1. Tl2Te [P63/mmc]: HSE06+D3 conventional cell volume 209.0 Å³, number of atoms in the cell 6
2. KSbS2 [C2/c]: r2SCAN+rVV10 unit cell volume (16 atoms) 458.2 Å³, volume per atom 28.64 Å³
3. tetragonal Rb$_2$KO(NO$_2$) [I4cm]: r²SCAN unit cell volume (28 atoms) 594.7 Å³
4. monoclinic Ba$_5$Ag$_6$C$_{32}$ [P2/m]: r²SCAN unit cell volume 669.1 Å³, number of formula units Z 1
5. monoclinic Co$_4$B$_3$ [C2/c]: GGA-PBEsol volume of the conventional unit cell (28 atoms) 224.8 Å³, volume per atom 8.027 Å³
6. tetragonal Ga$_2$S$_2$Te [I4$_1$md]: r²SCAN conventional cell volume (20 atoms) 519.7 Å³, volume per atom 25.98 Å³
7. V2S3Se [P3m1]: PBE+D3(BJ) unit cell volume (12 atoms) 202.8 Å³
8. B1 KF: MS2 unit cell volume (Z = 4) 150.5 Å³
9. trigonal Te: PET-MAD-S 1.6+D3(BJ) (machine-learned potential) cell volume V 104.5 Å³, number of atoms in the cell 3
10. Pt2Al3 [P-3m1]: vdW-DF3-opt1 conventional cell volume 79.79 Å³, number of atoms in the cell 5, volume per atom 15.96 Å³
11. NaAlI4 [F222]: GGA-PBE unit cell volume 6527 Å³, number of atoms in the cell 72, volume per atom 90.65 Å³
12. rhombohedral ordered IrPTe$_{0.75}$S$_{0.25}$ [R3]: r²SCAN unit cell volume (hexagonal axes) 641.9 Å³, number of atoms in the cell 36
13. orthorhombic Ca$_4$MgTe$_4$S [Immm]: HSE conventional cell volume (20 atoms) 590.0 Å³, volume per atom 29.50 Å³
14. monoclinic K$_2$InGaSb$_2$ [Cm]: TPSSh volume of the unit cell 418.7 Å³, number of formula units Z 2, volume per atom 34.89 Å³
15. hexagonal AuI [P6$_3$mc]: GGA-PBEsol (remark: doubtful) unit-cell volume 129.2 Å³, number of atoms in the cell 4, volume per atom 32.30 Å³
16. tetragonal ordered Hf$_{0.5}$Zr$_{0.5}$N [P4/mmm]: rSCAN unit cell volume (4 atoms) 46.92 Å³
17. tetragonal Mg$_6$Rh$_2$Pt [P4$_2$/mnm]: r²SCAN volume of the conventional unit cell (18 atoms) 305.1 Å³
18. tetragonal Sr$_2$AsF [P4/nmm]: r²SCAN unit cell volume 199.4 Å³, number of atoms in the cell 8
19. orthorhombic Ta$_5$Si [Cmmm]: GGA-PBEsol cell volume (Z = 2) 203.3 Å³
20. IrCu [I41/amd]: r²SCAN cell volume (8 atoms) 103.8 Å³
21. rhombohedral Mg$_2$Ti$_3$CN$_4$ [R$\bar{3}$m]: r²SCAN conventional cell volume (hexagonal axes) 295.8 Å³, number of atoms in the cell 30
22. trigonal HfSi$_5$C$_4$Ge$_2$ [P3m1]: GGA-PBEsol unit-cell volume 167.3 Å³, number of atoms in the cell 12
23. SrLaMn₂O₆ [Imm2]: r2SCAN+U unit cell volume (Z = 2) 230.4 Å³
24. TiW3Co8 [P-4m2]: r²SCAN (remark: doubtful) unit cell volume 148.9 Å³, number of atoms in the cell 12